crystal & space group & functional & result \\
\hline
tetragonal Ag$_2$CuNbTe$_4$ & P-42m & the RPA on formation and cohesion (on r2SCAN's orbitals) & RPA cohesive energy 3.35 eV atom⁻¹; ΔE$_f$^RPA -0.279 eV atom⁻¹ \\
orthorhombic Sc$_2$TiSi$_3$ & Cmcm & the RPA on formation and cohesion (on r2SCAN's orbitals) & RPA cohesive energy 5.05 eV atom⁻¹ \\
TiPt8 & I4/mmm & the RPA on formation and cohesion (on r2SCAN's orbitals) & RPA cohesive energy 5.95 eV atom⁻¹ \\
hexagonal Ta$_3$CoB$_5$ & P-62m & the RPA on formation and cohesion (on r2SCAN's orbitals) & RPA cohesive energy 6.88 eV atom⁻¹ \\
tetragonal Ba$_2$Sn$_2$Te & I4/mmm & the RPA on formation and cohesion (on r2SCAN's orbitals) & RPA cohesive energy 3.60 eV atom⁻¹ \\